- rhombohedral Ni₄GeSi₃ in R3, No. 146: DFT (PBEsol) unit cell volume (hexagonal axes) 276.6 Å³, number of formula units Z 3
- monoclinic Ag₃In₃Bi₂ in Pm, No. 6: DFT (r2SCAN) unit cell volume (8 atoms) 198.7 Å³
- monoclinic HfZrS₂Se₂ in C2/m, No. 12: r2SCAN+D3(BJ) cell volume 288.5 Å³, number of formula units Z 2
- monoclinic CaLu₂Te₄ in P2/m, No. 10: r2SCAN+rVV10 unit cell volume 230.4 Å³, number of atoms in the cell 7
- rhombohedral barium nickel vanadate in R3̄, No. 148: r2SCAN+rVV10 cell volume V (hexagonal axes) 479.7 Å³, number of atoms in the cell 39
- monoclinic Cd₂Zn₆S₇Se in Cm, No. 8: Stillinger-Weber (force field) unit cell volume (32 atoms) 686.1 Å³
- LuScTi2O7 in C2/m: SevenNet-l3i5 (machine-learned potential) unit cell volume 611.2 Å³, number of formula units Z 4
- cubic Mo₃Ni in Pm3̄m, No. 221: PET-OMat-S (machine-learned potential) volume of the unit cell 57.83 Å³, number of atoms in the cell 4
- tetragonal Mg₄RhCu in P4/mcc, No. 124: DFT (r2SCAN) cell volume 219.7 Å³, number of formula units Z 2
- In2CuMnS4 in Amm2: DFT (LDA) volume of the unit cell (16 atoms) 340.4 Å³, volume per atom 21.27 Å³
- ScTa2Ga4 in I4/mmm: DFT (r2SCAN) unit-cell volume (14 atoms) 239.4 Å³
- rhombohedral LaYO₂ in R3̄m, No. 166: DFT (r2SCAN) unit cell volume (hexagonal axes) 250.6 Å³, number of atoms in the cell 12, volume per atom 20.89 Å³
- monoclinic B₂O₂S in P2₁/m, No. 11: r2SCAN+rVV10 volume of the conventional unit cell 278.6 Å³, number of atoms in the cell 20
- MgZr2In3 in Cmmm: DFT (r2SCAN) unit cell volume 261.1 Å³, number of formula units Z 2
- delafossite copper(I) aluminate in R3̄m, No. 166: vdW-DF-cx cell volume V (hexagonal axes) 120.8 Å³, number of atoms in the cell 12
- Y8Al in I4/mmm: DFT (PBEsol) volume of the unit cell (18 atoms) 519.5 Å³